Mg$_{2}$HfRh$_{5}$B$_{2}$ (P4/mbm, No. 127) by r2SCAN meta-GGA => Fermi-level DOS including spin-orbit effects 0.23 per eV per atom, cohesive energy with SOC 5.48 eV per atom
ordered In$_{0.25}$Ga$_{0.75}$As (Pm, No. 6) by revPBE0 => calculated direct gap E$_{g}$,dir 1.507 eV [experimental value: In0.25Ga0.75As (alloy, F-43m): band gap 1.18 eV (film, strained on GaAs, optical measurement)]
glassy AlN, interstitial Cl, average over sites by HSE06 hybrid DFT (remark: this method failed its lab check in oxides; a learned potential made the glass) => transition level ε(1+/0) measured from the VBM 1.13 eV, donor ionization energy (1+/0) 2.39 eV, acceptor ionization energy (0/1−) 1.17 eV, transition level ε(0/1−) measured down from the CBM 2.34 eV, transition level ε(1+/1−) measured from the VBM 1.15 eV, transition level ε(1+/1−) measured down from the CBM 2.37 eV
Cd$_{2}$GeTe$_{4}$ (I$\bar{4}$, No. 82), temperature: 300 by r2SCAN+rVV10 => κ$_{L}$ along c at 300 K (r2SCAN-BTE) 1.72 W m⁻¹ K⁻¹
Cs$_{4}$RhO$_{4}$ (I4/m, No. 87), (100) surface, 12.9-Å-thick slab by WC (remark: not the ground state) => net magnetization 0.33 Bohr magnetons per atom
YRhBi (P$\bar{6}$2m, No. 189) by r2SCAN meta-GGA => volume per atom 22.2 Å³/atom
C$_{14}$H$_{15}$BrO (P2$_{1}$, No. 4) by r2SCAN+rVV10 => nearest-neighbour C–H distance 1.08 Å, nearest-neighbour C–O distance 1.23 Å, shortest C–C distance 1.34 Å, nearest-neighbour C–Br distance 1.90 Å
tetragonal AgGaSe$_{2}$(110) deposited on trigonal SnSe$_{2}$(0001) by r2SCAN+rVV10 => work of separation (WoS) 0.20 J/m^2, d$_{min}$ (film–substrate) 3.40 Å, dipole-induced potential shift at the interface -0.09 eV
Sc$_{3}$InS$_{6}$ (R3, No. 146), S self-interstitial by r2SCAN with HSE06 band edges (remark: further charges may be stable) => ZPL position for electron capture by a center of charge +2 1.63 eV, d$_{FC}$ (electron capture, initial charge state +2) 1.33 eV
BaPt$_{4}$Zn$_{6}$ (P$\bar{6}$m2, No. 187) by r2SCAN meta-GGA => V$_{zz}$ at the Ba nucleus -3.41 ×10²¹ V/m², EFG asymmetry parameter η at the Ba site 0.00, Ba NQCC (absolute value) 19.5 MHz, frequency of the uppermost Ba NQR line 9.73 MHz
Sr$_{2}$Mg$_{3}$Au$_{2}$ (C2/m, No. 12) by r2SCAN meta-GGA => Fermi-level DOS including spin-orbit effects 0.48 per eV per atom
RhIr$_{6}$Pt (P4/mmm, No. 123) by r2SCAN meta-GGA => CIELAB lightness L* 90, a* value 2, CIELAB yellow-blue coordinate b* -1, chroma C* 2
InHfTaO$_{6}$ (P4$_{2}$nm, No. 102), (100) surface by r2SCAN meta-GGA => surface energy γ 1.31 J/m^2
tetragonal PtS(110) grown on trigonal Sm$_{2}$O$_{2}$Se(01$\bar{1}$1) by r2SCAN+rVV10 with HSE06 band edges (remark: 4f levels left out) => VBM of PtS relative to Sm$_{2}$O$_{2}$Se 0.61 eV, CBM of PtS relative to Sm$_{2}$O$_{2}$Se -0.79 eV
BaLaPd$_{4}$In$_{2}$ (P$\bar{6}$m2, No. 187) by r2SCAN meta-GGA => average atomic basin volume of barium from Bader analysis 28.8 Å³, average atomic basin volume of lanthanum from Bader analysis 22.0 Å³, average atomic basin volume of palladium from Bader analysis 23.8 Å³, average atomic basin volume of indium from Bader analysis 22.9 Å³
CaCu$_{2}$F$_{8}$ (I422, No. 97), (101) surface, top layer F, then F, from the bulk band edges by r2SCAN meta-GGA => E$_{vac}$ − E$_{CBM}$ 8.26 eV